{"formula": "Mg3LuSc2N3O3", "sg": "C2/m", "xc": "r2SCAN+D3(BJ)", "E_f [eV/atom]": -2.53}
{"formula": "Y3Pt", "sg": "Pnma", "case": "(010) surface plane, terminated by Y over YPt", "xc": "r2SCAN", "Y surface-atom displacement along the outward normal, referenced to the slab center [Å]": -0.19}
{"formula": "GePS", "sg": "Pnna", "xc": "r2SCAN+rVV10", "bulk modulus K [GPa]": 30}
{"formula": "LiInSiTeSe3", "sg": "P1", "xc": "r2SCAN+rVV10", "bulk modulus K [GPa]": 26}
{"formula": "ordered HgS0.4Te0.6", "sg": "I-4m2", "case": "(100) surface plane, slab thickness = 8.9 Å", "xc": "r2SCAN", "remark": "doubtful: the cells may differ in a second way, such as a distortion that only some of them made, so their differences needn't come from the stated change", "computed energy gap [eV]": 0.67}
{"formula": "NH4Te2·NH3", "sg": "P1", "xc": "r2SCAN+rVV10", "Fermi-level DOS including spin-orbit effects [per eV per atom]": 0.12}
{"formula": "InSiTe3", "sg": "C2/m", "case": "sheet, 2 layers", "xc": "rVV10", "conduction band minimum below the vacuum level [eV]": 4.78}
{"formula": "YZnIn", "sg": "P-6m2", "xc": "r2SCAN", "EFG tensor eigenvalue Vzz for Y [×10²¹ V/m²]": -3.71, "asymmetry parameter η of the Y EFG tensor": 0.00, "EFG tensor eigenvalue Vzz for Zn [×10²¹ V/m²]": 4.57, "asymmetry parameter η of the Zn EFG tensor": 0.00, "magnitude of the Zn quadrupole coupling constant [MHz]": 13.5, "highest nuclear quadrupole resonance frequency of zinc [MHz]": 4.05}
{"formula": "MgHg2Te3", "sg": "Cc", "xc": "r2SCAN+rVV10 and r2SCAN", "stiffness coefficient c44 [GPa]": 11.2, "stiffness coefficient c55 [GPa]": 11.3, "stiffness coefficient c66 [GPa]": 15.0, "stiffness coefficient c15 [GPa]": 5.1, "stiffness coefficient c25 [GPa]": -5.5, "stiffness coefficient c35 [GPa]": -0.3}
{"formula": "Ta2FePt", "sg": "P4/mmm", "xc": "r2SCAN+SOC", "μ_orb of Fe (spins ∥ c) [μB]": 0.052, "μ_orb of Pt (spins ∥ c) [μB]": 0.004, "m_orb(Fe) for M ∥ a [μB]": 0.050, "m_orb(Pt) for M ∥ a [μB]": 0.022}
{"formula": "CsAuTe", "sg": "Pmma", "case": "T/K = 300", "xc": "r2SCAN+rVV10", "a-axis lattice thermal conductivity [W/m-K]": 0.64, "lattice thermal conductivity κl in the b direction [W/m-K]": 0.31, "lattice part of the thermal conductivity along c [W/m-K]": 0.39}
{"formula": "Sr2CaBN3", "sg": "P4/mmm", "case": "mobile electrons", "xc": "HSE06+SOC", "highest power factor normalised by the relaxation time at 300 K [×10¹⁰ W/(m K² s)]": 2.6, "highest power factor normalised by the relaxation time at 600 K [×10¹⁰ W/(m K² s)]": 7.0, "highest power factor normalised by the relaxation time at 900 K [×10¹⁰ W/(m K² s)]": 16}
{"formula": "Ge4SiSe6", "sg": "Cc", "xc": "r2SCAN+rVV10", "V/N [Å³/atom]": 26.4}
{"formula": "Ba4Ag3", "sg": "R-3m", "xc": "r2SCAN", "small-sphere absorption in water over the 400–700 nm range [μm²/μm³]": 30, "small-sphere absorption in water over the 700–1350 nm range [μm²/μm³]": 14}
{"formula": "BaIrIn6", "sg": "P4/mmm", "xc": "r2SCAN", "ρλ product along the least favorable axis [×10⁻¹⁶ Ω m²]": 30.1}
{"formula": "α-UO2(OH)2", "xc": "r2SCAN+rVV10", "EFG tensor eigenvalue Vzz for U [×10²¹ V/m²]": 98.5, "asymmetry parameter η of the U EFG tensor": 0.11, "EFG tensor eigenvalue Vzz for H [×10²¹ V/m²]": 3.46, "asymmetry parameter η of the H EFG tensor": 0.02, "magnitude of the H quadrupole coupling constant [MHz]": 0.239, "highest nuclear quadrupole resonance frequency of hydrogen [MHz]": 0.181}
{"formula": "MgZn2Se2Te", "sg": "Cmc21", "xc": "r2SCAN", "E_f [eV/atom]": -0.94}
{"formula": "AlH5", "sg": "P2/m", "xc": "r2SCAN+rVV10 shifted to the HSE06 gap", "photon energy at which the direct absorption coefficient reaches 1 μm⁻¹ [eV]": 5.47, "computed excess of the optical onset over the energy gap [eV]": 2.18, "photon energy at which the direct absorption coefficient reaches 10 μm⁻¹ [eV]": 6.21, "direct contribution to the absorption coefficient at 589 nm [per μm]": 0.00, "ideal solar cell efficiency η (thickness L = 0.5 μm, direct absorption) [%]": 0.0}
{"formula": "ScAsO3", "sg": "P6322", "xc": "r2SCAN+rVV10", "interlayer sliding barrier [meV/Å²]": 2.40, "interlayer slip barrier (harder-to-shear interface if there are two) [meV/Å²]": 2.40}
{"formula": "ZrNiZn4", "sg": "Pmma", "xc": "r2SCAN", "dNN(Ni–Zn) [Å]": 2.30, "dNN(Zr–Ni) [Å]": 2.51, "NN Zn–Zn separation [Å]": 2.53}
{"formula": "PbScPuO6", "sg": "P-31c", "xc": "HSE06", "computed Eg (direct) [eV]": 2.39}
{"formula": "BaLu2O4", "sg": "Pnma", "xc": "HSE06", "ε∞": 3.87, "index of refraction": 1.97, "birefringence magnitude": 0.026, "electronic zero-frequency reflectivity R(0)": 0.106, "αel [Å³ per formula unit]": 12.1}
{"formula": "Ca9Sb3N2", "sg": "P-3m1", "xc": "r2SCAN+rVV10", "remark": "metallic, and in good metals electrons carry most of the heat", "K/G": 1.31, "compressional wave velocity [km s⁻¹]": 5.32, "S-wave velocity VS [km s⁻¹]": 3.27, "average sound velocity [km s⁻¹]": 3.61, "Debye temperature [K]": 368, "minimum lattice contribution to the thermal conductivity [W/m-K]": 0.78}
{"formula": "Sr4Ir6O19", "sg": "I23", "xc": "r2SCAN", "⟨V_Bader⟩(Sr) [Å³]": 18.1, "⟨V_Bader⟩(Ir) [Å³]": 11.0, "⟨V_Bader⟩(O) [Å³]": 13.5}
{"formula": "KScO2", "sg": "R-3m", "case": "mobile electrons", "xc": "r2SCAN+SOC", "absolute Seebeck coefficient S(T = 600 K) at doping level N = 1e+18 cm⁻³ [μV K⁻¹]": -664, "absolute Seebeck coefficient S(T = 600 K) at doping level N = 1e+19 cm⁻³ [μV K⁻¹]": -466, "absolute Seebeck coefficient S(T = 600 K) at doping level N = 1e+20 cm⁻³ [μV K⁻¹]": -271, "absolute Seebeck coefficient S(T = 600 K) at doping level N = 1e+21 cm⁻³ [μV K⁻¹]": -105}
{"formula": "K2GeF6", "sg": "P-3m1", "case": "native Ge interstitial, growth conditions most conducive to defect formation", "xc": "r2SCAN with HSE06 band edges", "formation energy ΔEf with the Fermi level at the center of the bandgap [eV]": 3.08}
{"formula": "Ta4CoP", "sg": "I422", "xc": "r2SCAN", "⟨q_Bader⟩(Ta) [e]": 0.72, "⟨q_Bader⟩(Co) [e]": -1.19, "⟨q_Bader⟩(P) [e]": -1.70}
{"formula": "Sc3Ti2B4N3", "sg": "P63mc", "case": "(0001) surface plane", "xc": "r2SCAN", "surface formation energy [J/m2]": 3.02}
{"formula": "Ni2FeTe3", "sg": "P21/m", "xc": "r2SCAN+rVV10", "stiffness coefficient c46 [GPa]": 4.5}
{"formula": "Hf3As4", "sg": "I-43d", "xc": "PET-OMAD-S (machine-learned potential)", "V/N [Å³/atom]": 18.6}
{"formula": "Sr2Cu3O5", "sg": "Cmmm", "xc": "r2SCAN", "stiffness coefficient c11 [GPa]": 282, "stiffness coefficient c12 [GPa]": 139, "stiffness coefficient c13 [GPa]": 38.5, "stiffness coefficient c22 [GPa]": 292, "stiffness coefficient c23 [GPa]": 45.0, "stiffness coefficient c33 [GPa]": 138}
{"formula": "ZrTa2O7", "sg": "C2/c", "xc": "HSE06", "computed Eg (direct) [eV]": 4.99, "computed band gap including spin-orbit coupling [eV]": 4.86}